First-principles data

r2SCAN meta-GGA run on CuNi2Gd2 (Immm) finished: density of states at the Fermi energy = 0.72 per eV per atom
r2SCAN+rVV10 run on Sr2Sn2Bi (Cmmm) finished: density of states at the Fermi energy = 0.29 per eV per atom
r2SCAN meta-GGA run on BaPdGe2 (Pmmn) finished: density of states at the Fermi energy = 0.30 per eV per atom
r2SCAN+rVV10 run on CdCu2GeTe2Se2 (Fmm2) finished: density of states at the Fermi energy = 0.006 per eV per atom
r2SCAN meta-GGA run on FeNbHfSi2 (C2/m) finished: density of states at the Fermi energy = 0.59 per eV per atom
r2SCAN meta-GGA run on Ru5NbHf2B2 (P4/mbm) finished: density of states at the Fermi energy = 0.29 per eV per atom
r2SCAN meta-GGA run on ScAuIn2 (P4/mmm) finished: density of states at the Fermi energy = 0.44 per eV per atom
r2SCAN meta-GGA run on PdRh4Sc5 (P4/mmm) finished: density of states at the Fermi energy = 0.43 per eV per atom
r2SCAN meta-GGA run on SrLaIr4 (F-43m) finished: density of states at the Fermi energy = 1.05 per eV per atom
r2SCAN meta-GGA run on Ga2Ba3Ge4 (C2/m) finished: density of states at the Fermi energy = 0.49 per eV per atom
r2SCAN meta-GGA run on AuNiHf (I4mm) finished: density of states at the Fermi energy = 0.34 per eV per atom
r2SCAN meta-GGA run on Ag3Mg9Ba (C2/m) finished: density of states at the Fermi energy = 0.47 per eV per atom
r2SCAN meta-GGA run on Ga4PdNiMg2 (Amm2) finished: density of states at the Fermi energy = 0.31 per eV per atom
r2SCAN meta-GGA run on PdRhNi2 (Pmmm) finished: density of states at the Fermi energy = 0.93 per eV per atom
r2SCAN meta-GGA run on Zn3Zr2Sc3 (Immm) finished: density of states at the Fermi energy = 0.67 per eV per atom
r2SCAN meta-GGA run on SrCaAl2Si2 (P-3m1) finished: density of states at the Fermi energy = 0.37 per eV per atom